At the rev-vdW-DF2 level, BiSn5Se6 (Amm2, No. 38) shows a cell volume of 648.0 Å³ and a number of atoms in the cell of 24.
At the LDA level, Ag3PS4 (I-42m, No. 121) shows a cell volume (16 atoms) of 322.7 Å³ and a volume per atom of 20.17 Å³.
According to HSE06, Cs3SO4F (P-43m, No. 215) has a cell volume (Z = 1) of 213.5 Å³ and a volume per atom of 23.72 Å³.
According to PET-OMAD-S (machine-learned potential), InGa3Al2N6 (P-4m2, No. 115) has a cell volume (12 atoms) of 140.3 Å³.
According to r²SCAN, layered LiCoO2 has a cell volume (hexagonal axes, 12 atoms) of 95.40 Å³ and a volume per atom of 7.950 Å³.
According to LDA, B5AlN6 (R3) has a cell volume (hexagonal axes, Z = 3) of 232.5 Å³.
According to vdW-DF3-opt2, Ag8SnSe6 (Pmn2_1, No. 31) (remark: it relaxed far from the starting structure) has a cell volume of 683.4 Å³ and a number of formula units Z of 2.
According to HSE06, Mg3La2Ag (Pmm2, No. 25) has a cell volume (Z = 1) of 164.3 Å³ and a volume per atom of 27.39 Å³.
According to EAM (force field), Fe4PtNi (P6/mmm) has a cell volume (6 atoms) of 68.52 Å³.
At the r²SCAN level, LaGdO2 (I4_1/amd, No. 141) shows a cell volume of 252.6 Å³, a number of atoms in the cell of 16 and a volume per atom of 15.79 Å³.
At the PET-OMat-S (machine-learned potential) level, V3FeAl2C2 (P3m1, No. 156) shows a cell volume of 93.38 Å³ and a number of formula units Z of 1.
At the r²SCAN level, K2SrSn4 (Cmcm) shows a cell volume (Z = 4) of 1187 Å³.
At the r2SCAN-L level, Mg3Zr2TiN6 (C2/m) shows a cell volume of 260.8 Å³, a number of atoms in the cell of 24 and a volume per atom of 10.87 Å³.
According to r²SCAN, CaCu5-type LaCu5 has a cell volume of 93.12 Å³, a number of formula units Z of 1 and a volume per atom of 15.52 Å³.
According to HSE06, BaMgO2 (P3_121, No. 152) has a cell volume (Z = 3) of 202.8 Å³.
At the vdW-DF-C09 level, GeSb2Se4 (R-3m) shows a cell volume (hexagonal axes, 21 atoms) of 516.2 Å³ and a volume per atom of 24.58 Å³.
At the r2SCAN+rVV10 level, Mn2PN3 (Imm2, No. 44) shows a cell volume (12 atoms) of 127.6 Å³.
At the PBE level, Y2TaNbO8 (P2, No. 3) shows a cell volume (12 atoms) of 150.1 Å³.
At the r²SCAN level, ZrV3C4 (Pmm2, No. 25) shows a cell volume of 99.35 Å³ and a number of formula units Z of 1.
At the SCAN+rVV10 level, Li3AgLu4Te8 (P-3m1, No. 164) shows a cell volume of 435.2 Å³ and a number of atoms in the cell of 16.
At the r²SCAN level, SnSi6 (P6_3/mmc, No. 194) shows a cell volume (Z = 2) of 290.8 Å³.
At the r²SCAN level, Ba2B5O9(OH) (P21/c) shows a cell volume of 844.6 Å³, a number of atoms in the cell of 72 and a volume per atom of 11.73 Å³.
According to r2SCAN+rVV10, Co2RhSb3 (Immm, No. 71) has a cell volume of 209.4 Å³ and a number of formula units Z of 2.
At the PBE+D3(BJ) level, 1T-HfS2 (P-3m1, No. 164) shows a cell volume of 64.58 Å³ and a number of atoms in the cell of 3.
According to PET-OMAD-S (machine-learned potential), Zn2SnGeN4 (Pmn2_1, No. 31) has a cell volume of 196.9 Å³, a number of atoms in the cell of 16 and a volume per atom of 12.31 Å³.
According to PBEsol, ZrTiN2 (R-3m) has a cell volume (hexagonal axes, 12 atoms) of 126.6 Å³ and a volume per atom of 10.55 Å³.
At the SevenNet-l3i5 (machine-learned potential) level, Ca2SnO4 (I4/mmm, No. 139) shows a cell volume (Z = 2) of 198.8 Å³.
At the r2SCAN+rVV10 level, C8H12O2S (P2_1, No. 4) shows a cell volume of 398.8 Å³, a number of atoms in the cell of 46 and a volume per atom of 8.670 Å³.
According to HSE06, Hf4O5N2 (Cm, No. 8) has a cell volume of 308.7 Å³ and a number of formula units Z of 2.
At the LDA level, collapsed tetragonal CaFe2As2 (I4/mmm) shows a cell volume of 153.4 Å³ and a number of formula units Z of 2.
According to r²SCAN, Ba2(SO4)2·H2O (P3_121, No. 152) has a cell volume (Z = 3) of 673.2 Å³ and a volume per atom of 14.96 Å³.
At the Tersoff (force field) level, wurtzite SiC shows a cell volume of 39.19 Å³, a number of atoms in the cell of 4 and a volume per atom of 9.797 Å³.